First-principles data

AgMg₃S₄ (Pm3̄m, #221) by r2SCAN -> Vzz at the Ag nucleus 0.00 ×10²¹ V/m², Vzz at the Mg nucleus -0.05 ×10²¹ V/m², EFG asymmetry parameter η at the Mg site 0.00, magnitude of the Mg quadrupole coupling constant 0.234 MHz, highest-frequency Mg NQR line 0.070 MHz
ZnNi₄O₅ (C2/m, #12) by r²SCAN+U -> elastic constant C11 332 GPa, elastic constant C12 150 GPa, elastic constant C13 142 GPa, elastic constant C22 341 GPa, elastic constant C23 137 GPa, elastic constant C33 345 GPa
V₂WPt₈ (C2/m, #12) by r2SCAN -> unsigned on-site spin magnetic moment (V, w/ SOC) 1.26 μB
La₂Ir₂Zn (Immm, #71), on the lattice of La2Ni2Zn by PBEsol -> average DOS within approximately ±0.2 eV of the Fermi level 0.739 states/eV per atom, free-carrier plasma energy averaged over all directions 4.498 eV, orientation-averaged ρλ product 11.40 10⁻¹⁶ Ω m²
Ru2Si3 (Pbcn), C on Si's site, site 8d at 0.13 0.4 0.4, in the growth that favours it most by r²SCAN with HSE06 band edges -> E_f(q = -4, EF = E_VBM) 7.83 eV
NiPaIrO₆ (P4₂nm, #102) by HSE06 -> calculated Eg^dir 1.67 eV
Ca₂RhAl₃ (R3̄m, #166) by r2SCAN -> average partial charge on calcium by Bader partitioning 1.29 e, average partial charge on rhodium by Bader partitioning -2.18 e, average partial charge on aluminum by Bader partitioning -0.14 e
In2GaAs3 (I-4m2) by r²SCAN+SOC (remark: The undoped crystal's own electrons and holes change the coefficient by 10 μV/K or more up to 10¹⁹ per cm³ at 600 K and up to 10¹⁹ at 900 K, and the second set's often at heavier doping and lower temperature too. Those values, of which some even have their sign reversed, hang on the gap, and on giving electrons and holes the same relaxation time. r2SCAN usually makes a gap too narrow. HSE06 gives these bands a gap of 0.49 eV) -> intrinsic a-axis thermopower at 600 K -140 μV/K, intrinsic a-axis thermopower at 900 K -104 μV/K, intrinsic Scc(900 K) -104 μV/K